Computed values

Within OFR2, tetragonal CaLi2SiSe4 [I-4, #82] is found to have a volume of the unit cell of 406.5 Å³ and a number of atoms in the cell of 16.

triclinic ordered NI0.75Br0.25Cl [P-1, #2] was studied in r2SCAN+D3(BJ), where its unit-cell volume equals 370.1 Å³ and its number of atoms in the cell equals 12.

tetragonal YCaSbS [P4/mmm, #123] was studied in r2SCAN, where its cell volume (4 atoms) equals 108.8 Å³.

tetragonal Cu2SrO4 [P4/mnc, #128] was studied in r2SCAN, where its unit-cell volume equals 195.6 Å³, its number of formula units Z equals 2 and its volume per atom equals 13.97 Å³.

Within r2SCAN, tetragonal Cd4SnS2Te3 [I4mm, #107] is found to have a volume of the conventional unit cell of 523.6 Å³, a number of atoms in the cell of 20 and a volume per atom of 26.18 Å³.

Within PBEsol, tetragonal Ni3CuMo2Ti6 [I4mm, #107] is found to have a volume of the unit cell of 336.2 Å³ and a number of atoms in the cell of 24.

Within PBEsol, monoclinic Ga2Ca3O6 [P21/c, #14] is found to have a cell volume V of 330.2 Å³ and a number of atoms in the cell of 22.

Within r2SCAN+D4, trigonal Ge2As2Te5 [P-3m1, #164] is found to have a cell volume of 248.4 Å³ and a number of formula units Z of 1.

Within r2SCAN, tetragonal AlSr3O4F [I4/mcm, #140] is found to have a unit cell volume of 509.0 Å³, a number of formula units Z of 4 and a volume per atom of 14.14 Å³.

Within r2SCAN, Ca3Ga2P4 [C2/c] is found to have a volume of the conventional unit cell of 802.1 Å³ and a number of formula units Z of 4.

Within HSE06, tetragonal SnBe2GeP4 [I-4, #82] is found to have a volume of the unit cell of 296.5 Å³, a number of formula units Z of 2 and a volume per atom of 18.53 Å³.

tetragonal Ta2C [I4/mcm, #140] was studied in PET-MAD-S 1.6 (machine-learned potential), where its cell volume equals 154.7 Å³, its number of atoms in the cell equals 12 and its volume per atom equals 12.89 Å³.